DFT results

* CsPHSe3 (space group C2/m): r²SCAN+rVV10 field gradient Vzz (Cs) 5.75 ×10²¹ V/m², field gradient's asymmetry (Cs) 0.07, quadrupole coupling size (Cs) 0.477 MHz, highest NQR line (Cs) 0.102 MHz, field gradient Vzz (P) -1.50 ×10²¹ V/m², field gradient's asymmetry (P) 0.61